Calculated properties

Compound & Symmetry & Theory & Remark & Result \\
\hline
CuCa$_2$Li$_4$N$_3$ & Cmmm & HSE & - & total spin moment 0.00 μB/formula unit \\
rock-salt ErSb & Fm$\bar{3}$m & r²SCAN & other calculations of this phase find no net moment & net magnetic moment 2.82 μB per formula unit \\
Cu$_2$RbI$_3$ & Cmcm & r²SCAN & - & net magnetic moment 0.00 μB per formula unit \\
NiFe & Cccm & GGA-PBE & another spin order may be lower & total magnetic moment per formula unit 3.24 μB \\
WCdMg$_2$N$_4$ & Pmn2$_1$ & r²SCAN & - & total magnetic moment per formula unit 0.00 μB \\
MgFeMo2O8 & C2/c & r²SCAN+U & - & net moment per formula unit 0.00 μB \\
Ta$_2$BiLaO$_8$ & C2 & r²SCAN+rVV10 & - & total spin moment per formula unit 0.00 μB \\
Ru$_2$Sr$_3$O$_7$ & Cmc2$_1$ & r²SCAN & the magnetic order is undecided & total magnetic moment 4.00 μB per formula unit \\
Nb$_3$ZrC & Pnma & r²SCAN & - & net moment 0.00 μB/formula unit \\
Cu$_2$AgCo$_3$ & Pm & GGA-PBEsol & another spin order may be lower & total magnetization per formula unit 4.88 Bohr magnetons \\
MoScO$_2$ & C2/c & r²SCAN+U & - & magnetic moment per formula unit 0.00 μB \\
Ni$_4$Pd$_3$ & Immm & MVS & another spin order may be lower & magnetic moment per formula unit 4.22 μB \\